First-principles data

## Ge4AsPS4 (C2/m)
HSE06 hybrid DFT results
computed smallest valence-to-conduction band separation at the same k-point: 1.08 eV

## Rh2O3(II)-type Ga$_2$O$_3$
r2SCAN meta-GGA results
computed smallest valence-to-conduction band separation at the same k-point: 3.41 eV
measured: Ga2O3 (β, C2/m): smallest direct gap 4.9 eV (ARPES)